Computed values

Ba4Sb2S (I4/mmm, tetragonal) by DFT (LDA) → unit cell volume 570.2 Å³, number of formula units Z 2
LaAsO3 (P21/m, monoclinic) by r2SCAN+rVV10 → unit cell volume (Z = 2) 140.0 Å³
BaYCuTe3 (Cmcm, orthorhombic) by r2SCAN+rVV10 → unit cell volume 740.6 Å³, number of formula units Z 4, volume per atom 30.86 Å³
fcc Al by DFT-r2SCAN → unit cell volume (4 atoms) 63.50 Å³